First-principles data

Crystal	Space group	Functional	Shear modulus [GPa]	E-modulus [GPa]	Poisson's ratio	Density [g cm⁻³]	Bulk modulus under hydrostatic loading [GPa]	Universal elastic anisotropy index
AgZn4In	F-43m	r2SCAN	14.7	41.6	0.41	8.16	77.9	0.01